Compound; Symmetry; Case; Functional; Result
Ca3CoIrO6; C2/c; 193Ir Mössbauer spectrum; r²SCAN; isomer shift at Ir nuclei with respect to a metallic Ir absorber -0.74 mm/s
PdIrZrSc; F-43m; 193Ir Mössbauer effect; r²SCAN; "isomer shift at Ir nuclei with respect to a metallic Ir absorber 2.15 mm/s; Ir Mössbauer ΔEQ 0.00 mm/s"
GaIrBa; P4/nmm; 193Ir Mössbauer effect; r²SCAN+rVV10; isomer shift at Ir nuclei with respect to a metallic Ir absorber -0.04 mm/s